{"formula": "Mo2Mn3Fe", "sg": "P63/mmc", "xc": "DFT-r2SCAN", "bulk modulus B [GPa]": 160}
{"formula": "AlScY2N", "sg": "#123", "xc": "DFT-r2SCAN", "bulk modulus B [GPa]": 99}
{"formula": "BiCuCa", "sg": "#186", "xc": "MACE-MPA-0 (machine-learned potential)", "bulk modulus B [GPa]": 45}
{"formula": "Zn4Pt3Ni", "sg": "#65", "xc": "DFT-r2SCAN", "bulk modulus B [GPa]": 190}
{"formula": "CaZn3Ga", "sg": "I4mm", "xc": "DFT-r2SCAN", "bulk modulus B [GPa]": 65}
{"formula": "BeScAlSe4", "sg": "I-4", "xc": "BEEF-vdW", "bulk modulus B [GPa]": 39}
{"formula": "V3Ta2Si", "sg": "#194", "xc": "DFT-r2SCAN", "bulk modulus B [GPa]": 207}
{"formula": "MoW3Te6Se2", "sg": "#187", "xc": "r2SCAN+rVV10", "bulk modulus B [GPa]": 43}
{"formula": "Han purple (CuBaSi2O6)", "sg": "#139", "xc": "DFT-r2SCAN", "bulk modulus B [GPa]": 86}
{"formula": "Cr2NiIr", "sg": "P4/mmm", "xc": "DFT-r2SCAN", "bulk modulus B [GPa]": 197}
{"formula": "Bi4Cu3ThLaBa", "sg": "#9", "xc": "r2SCAN+rVV10", "bulk modulus B [GPa]": 66}
{"formula": "SnMn5", "sg": "#189", "xc": "DFT-r2SCAN", "bulk modulus B [GPa]": 75}
{"formula": "AuNi4Nb", "sg": "#216", "xc": "DFT-r2SCAN", "bulk modulus B [GPa]": 231}
{"formula": "ScAg4In", "sg": "F-43m", "xc": "DFT-r2SCAN", "bulk modulus B [GPa]": 96}
{"formula": "BaHgO2", "sg": "P6322", "xc": "DFT-r2SCAN", "bulk modulus B [GPa]": 57}
{"formula": "Hf2AuC", "sg": "P63/mmc", "xc": "DFT-r2SCAN", "bulk modulus B [GPa]": 169}
{"formula": "Mn6CdLi7S7Br7", "sg": "#146", "xc": "r2SCAN+U+rVV10", "bulk modulus B [GPa]": 39}
{"formula": "Al2ZnY2", "sg": "#12", "xc": "DFT-r2SCAN", "bulk modulus B [GPa]": 72}
{"formula": "Ni9Sc2Sr", "sg": "#166", "xc": "DFT-r2SCAN", "bulk modulus B [GPa]": 143}
{"formula": "Cd2Zn2Se3Te", "sg": "C2", "xc": "PET-MAD-S 1.6 (machine-learned potential)", "bulk modulus B [GPa]": 50}
{"formula": "SnCaTe2", "sg": "#123", "xc": "r2SCAN+rVV10", "bulk modulus B [GPa]": 44}
{"formula": "CuFe31", "sg": "#225", "xc": "DFT-r2SCAN", "bulk modulus B [GPa]": 179}
{"formula": "Cr2Ca3Si3O12", "sg": "#230", "xc": "SCAN", "bulk modulus B [GPa]": 164, "observed": "bulk modulus = 165.2 GPa (uvarovite)"}
{"formula": "HfAl4O8", "sg": "#12", "xc": "DFT-r2SCAN", "bulk modulus B [GPa]": 180}